Calculated properties

PbMn4Sr2Si3 (Amm2); HSE (remark: another spin order may be lower); total spin moment per formula unit 14.88 μB
RuF2Cl2 (Cmmm); MS-PBEl (remark: not the ground state); total spin moment per formula unit 2.00 μB
TlPF6Kr2 (Fm-3m); r²SCAN; total spin moment per formula unit 0.00 μB
CdBiO2Br (I4mm); r²SCAN+rVV10; total spin moment per formula unit 0.00 μB
MnLiP (P4/nmm); r²SCAN+rVV10; total spin moment per formula unit 0.00 μB
CsSbOF4 (Imma); r²SCAN; total spin moment per formula unit 0.00 μB
RhFeSbO6 (P4_2nm); r²SCAN+U; total spin moment per formula unit 0.00 μB
Fe7InAl4 (P-3m1); HISS (remark: another spin order may be lower); total spin moment per formula unit 18.65 μB
Pd3CoTi2Ge3 (Amm2); r²SCAN (remark: another spin order may be lower); total spin moment per formula unit 2.53 μB
PdCo3 (Imm2); GGA-PBEsol (remark: another spin order may be lower); total spin moment per formula unit 5.48 μB
ReGdCaO6 (C222); r²SCAN; total spin moment per formula unit 0.00 μB
MoZrGe (P-62m); r²SCAN; total spin moment per formula unit 0.8 μB
AlCrO4H2 (Pm); r²SCAN+U; total spin moment per formula unit 0.00 μB
CoIr2W (Ama2); GGA-PBEsol; total spin moment per formula unit 0.21 μB
Ta3WFe2 (P4/mmm); AM05 (remark: another spin order may be lower); total spin moment per formula unit 1.23 μB
Cr2CsP2 (I4/mmm); GGA-PBEsol (remark: another spin order may be lower); total spin moment per formula unit 4.43 μB
NiPtFe2 (Pmmm); LDA (VWN); total spin moment per formula unit 6.30 μB
PdGdSb2 (P4/nmm); optPBE-vdW (remark: other calculations of this phase find no net moment); total spin moment per formula unit 6.88 μB
ZrCl (R-3m); r²SCAN+rVV10; total spin moment per formula unit 0.00 μB
SnZnV6 (P4/mmm); r²SCAN; total spin moment per formula unit 0.00 μB
RhCs2F4Cl2 (I4/mmm); GGA-PBEsol; total spin moment per formula unit 1.00 μB
D022 VAl3 (I4/mmm); GGA-PBE; total spin moment per formula unit 0.00 μB
GaInS3 (P-3m1); r²SCAN+rVV10; total spin moment per formula unit 0.00 μB
Ni8Sn4AsTe7 (P63mc); r²SCAN; total spin moment per formula unit 0.00 μB